{"formula": "Ba2NiSnO6", "sg": "Fm-3m", "xc": "PBE+U", "maximum local magnetic moment [μ_B]": 1.54, "saturation magnetization [T]": 0.00, "Fermi-level spin polarization magnitude [%]": 99, "energy advantage of parallel spin alignment over the best alternative arrangement [meV per magnetic atom]": 142}
{"formula": "FeMnF₅", "sg": "C2", "xc": "r²SCAN+U", "maximum local magnetic moment [μ_B]": 4.15, "saturation magnetization [T]": 0.00, "energy advantage of parallel spin alignment over the best alternative arrangement [meV per magnetic atom]": -102}
{"formula": "Zr₂MnCs₄Cl₁₂", "sg": "P3m1", "xc": "r²SCAN+rVV10", "remark": "the magnetic order is undecided", "maximum local magnetic moment [μ_B]": 4.24, "saturation magnetization [T]": 0.00, "energy advantage of parallel spin alignment over the best alternative arrangement [meV per magnetic atom]": -1}
{"formula": "EuSnB₂O₆", "sg": "R3̄", "xc": "r2SCAN", "remark": "the magnetic order is undecided", "maximum local magnetic moment [μ_B]": 6.75, "saturation magnetization [T]": 0.68, "Fermi-level spin polarization magnitude [%]": 83, "energy advantage of parallel spin alignment over the best alternative arrangement [meV per magnetic atom]": -1}
{"formula": "Ni₃Li₇O₁₀", "sg": "C2/m", "xc": "r²SCAN+U", "remark": "the magnetic order is undecided", "maximum local magnetic moment [μ_B]": 0.40, "saturation magnetization [T]": 0.07, "energy advantage of parallel spin alignment over the best alternative arrangement [meV per magnetic atom]": 0.0}
{"formula": "Nb₃CeO₉", "sg": "Pmmm", "xc": "r2SCAN", "remark": "the magnetic order is undecided", "maximum local magnetic moment [μ_B]": 0.89, "saturation magnetization [T]": 0.00, "Fermi-level spin polarization magnitude [%]": 0.0, "energy advantage of parallel spin alignment over the best alternative arrangement [meV per magnetic atom]": -3}
{"formula": "Ni₃LiSi₂O₈", "sg": "R3̄m", "xc": "r²SCAN+U", "maximum local magnetic moment [μ_B]": 1.58, "saturation magnetization [T]": 0.46, "Fermi-level spin polarization magnitude [%]": 100, "energy advantage of parallel spin alignment over the best alternative arrangement [meV per magnetic atom]": 9}
{"formula": "V₂O₃F", "sg": "Pc", "xc": "r²SCAN+U", "maximum local magnetic moment [μ_B]": 1.36, "saturation magnetization [T]": 0.56, "energy advantage of parallel spin alignment over the best alternative arrangement [meV per magnetic atom]": 15}
{"formula": "Al₆TcTi", "sg": "P4/mmm", "xc": "r2SCAN", "remark": "the magnetic order is undecided", "maximum local magnetic moment [μ_B]": 0.90, "saturation magnetization [T]": 0.00, "Fermi-level spin polarization magnitude [%]": 0.0, "energy advantage of parallel spin alignment over the best alternative arrangement [meV per magnetic atom]": -1}
{"formula": "Fe₃Zn₃O₈", "sg": "C2/m", "xc": "r²SCAN+U", "remark": "the magnetic order is undecided", "maximum local magnetic moment [μ_B]": 3.93, "saturation magnetization [T]": 0.00, "Fermi-level spin polarization magnitude [%]": 0.0, "energy advantage of parallel spin alignment over the best alternative arrangement [meV per magnetic atom]": -2}
{"formula": "1T-vanadium diiodide", "xc": "r²SCAN+U", "remark": "the magnetic order is undecided", "maximum local magnetic moment [μ_B]": 2.73, "saturation magnetization [T]": 0.33, "energy advantage of parallel spin alignment over the best alternative arrangement [meV per magnetic atom]": 0.0}
{"formula": "CrSrTeO₆", "sg": "C2", "xc": "r²SCAN+U", "maximum local magnetic moment [μ_B]": 1.68, "saturation magnetization [T]": 0.00, "energy advantage of parallel spin alignment over the best alternative arrangement [meV per magnetic atom]": -2}
{"formula": "Nb₂Sc₂Li₃C₃", "sg": "P3̄m1", "xc": "r2SCAN", "maximum local magnetic moment [μ_B]": 0.11, "saturation magnetization [T]": 0.06, "Fermi-level spin polarization magnitude [%]": 4}
{"formula": "TiSCl", "sg": "Pmmn", "xc": "r²SCAN+rVV10", "maximum local magnetic moment [μ_B]": 0.52, "saturation magnetization [T]": 0.00, "Fermi-level spin polarization magnitude [%]": 0.0, "energy advantage of parallel spin alignment over the best alternative arrangement [meV per magnetic atom]": -13}
{"formula": "Al₉Ga₄Co₁₃Mn₆", "sg": "R3̄m", "xc": "r2SCAN", "remark": "the magnetic order is undecided", "maximum local magnetic moment [μ_B]": 3.55, "saturation magnetization [T]": 0.00, "Fermi-level spin polarization magnitude [%]": 0.0, "energy advantage of parallel spin alignment over the best alternative arrangement [meV per magnetic atom]": -31}
{"formula": "RhLiH", "sg": "P4/mmm", "xc": "r2SCAN", "maximum local magnetic moment [μ_B]": 0.18, "saturation magnetization [T]": 0.09, "Fermi-level spin polarization magnitude [%]": 48, "energy advantage of parallel spin alignment over the best alternative arrangement [meV per magnetic atom]": 2.3}